PBE gives cubic sodium rhenate(VII) (NaReO₄) in P4̄3m a conventional cell volume of 105.4 Å³ and a number of formula units Z of 1.

r²SCAN gives cubic AlIrZrBe in F4̄3m a volume of the unit cell (Z = 4) of 238.6 Å³.

LDA predicts that antifluorite sodium monosulfide in Fm3̄m has a unit cell volume of 260.4 Å³, a number of formula units Z of 4 and a volume per atom of 21.70 Å³.

r²SCAN predicts that La2Ag4Zn3Al in P-4m2 has a unit-cell volume (Z = 1) of 210.8 Å³.

r²SCAN predicts that tetragonal Ga₄AuCuLa₆ in I4/mmm has a volume of the conventional unit cell (Z = 2) of 636.4 Å³ and a volume per atom of 26.52 Å³.

r²SCAN predicts that tetragonal Ag₂SiP₂ in I4̄2d has a cell volume (20 atoms) of 367.0 Å³.

PBEsol gives rhombohedral AlIn₃P₄ in R3m a conventional cell volume (hexagonal axes) of 578.1 Å³ and a number of formula units Z of 3.

PET-OMat-S (machine-learned potential) predicts that monoclinic TaGeSi in C2 has a conventional cell volume (18 atoms) of 280.3 Å³.

PBEsol predicts that Sc9AlIn2N12 in C2/m has a volume of the unit cell (Z = 2) of 537.6 Å³.

PBE+D3(BJ) predicts that TaMoS4 in Pm has a volume of the unit cell of 106.6 Å³ and a number of atoms in the cell of 6.

r²SCAN predicts that rhombohedral ordered In₀.₈Ga₀.₂P₀.₈Sb₀.₂ in R3m has a volume of the unit cell (hexagonal axes, 30 atoms) of 791.5 Å³ and a volume per atom of 26.38 Å³.

LDA gives monoclinic Sn₃GePb₃ in Cm a cell volume V (28 atoms) of 924.1 Å³.

PBEsol gives orthorhombic PtZrSi₂ in Pmn2₁ a unit cell volume (Z = 2) of 123.9 Å³.

PBE0 gives schreibersite (triiron phosphide) a volume of the conventional unit cell of 403.5 Å³ and a number of atoms in the cell of 32.

LDA predicts that Ba2SBr2 in R-3m has a cell volume (hexagonal axes) of 508.0 Å³, a number of atoms in the cell of 15 and a volume per atom of 33.87 Å³.

MACE-MPA-0 (a learned potential that was trained on PBE), at its own relaxed structure and not DFT's gives orthorhombic europic fluoride a volume of the conventional unit cell of 211.4 Å³, a number of atoms in the cell of 16 and a volume per atom of 13.21 Å³.

r2SCAN+rVV10 gives monoclinic In₂CsTe₄ in C2/m a cell volume V of 1091 Å³ and a number of formula units Z of 4.

PET-OMat-S (machine-learned potential) predicts that elemental rhodium (Rh) has a cell volume (4 atoms) of 56.16 Å³.

r²SCAN predicts that triclinic CrAgRbO₄ in P1 has a conventional cell volume of 363.7 Å³ and a number of atoms in the cell of 21.

r2SCAN+rVV10 predicts that tetragonal PtCu₂TlO₄ in I4/mmm has a unit-cell volume of 412.5 Å³, a number of formula units Z of 4 and a volume per atom of 12.89 Å³.

PET-OMat-S (machine-learned potential) predicts that monoclinic Ni₂CoAl₁₂ in C2/m has a cell volume V of 459.1 Å³ and a number of atoms in the cell of 30.

r²SCAN gives Mg6S4TeSe in P1 a conventional cell volume of 297.3 Å³ and a number of atoms in the cell of 12.

HSE06 gives orthorhombic AlInO₂ in Pna2₁ a cell volume of 259.0 Å³ and a number of formula units Z of 4.

r²SCAN predicts that rhombohedral Ti₂Cr₂CN₃ in R3̄m has a cell volume V (hexagonal axes) of 224.6 Å³ and a number of formula units Z of 3.

r²SCAN predicts that rhombohedral lutetium sesquioxide (Lu₂O₃) in R3̄ has a unit cell volume (hexagonal axes, 30 atoms) of 432.1 Å³ and a volume per atom of 14.40 Å³.

r²SCAN gives sudburyite (PdSb) in P63/mmc a cell volume V (4 atoms) of 82.46 Å³ and a volume per atom of 20.62 Å³.

r2SCAN+rVV10 predicts that monoclinic Cu(CO)(HSO₄) in P2₁/c has a cell volume V (36 atoms) of 453.6 Å³.

r2SCAN+rVV10 predicts that trigonal Mn₂Ca₄As₂Se₃ in P3̄m1 has a unit cell volume of 261.2 Å³ and a number of formula units Z of 1.

PET-OMat-S (machine-learned potential) gives SiGe2N4 in P21/m a volume of the conventional unit cell (Z = 2) of 167.6 Å³.

r2SCAN+rVV10 gives rhombohedral BiIn₂Se in R3̄m a unit cell volume (hexagonal axes, 12 atoms) of 328.1 Å³ and a volume per atom of 27.34 Å³.

LDA gives CuAl2-type NiTa₂ in I4/mcm a cell volume (Z = 4) of 178.8 Å³ and a volume per atom of 14.90 Å³.

r²SCAN predicts that Th2VS5 in Pbam has a volume of the conventional unit cell of 329.8 Å³, a number of formula units Z of 2 and a volume per atom of 20.61 Å³.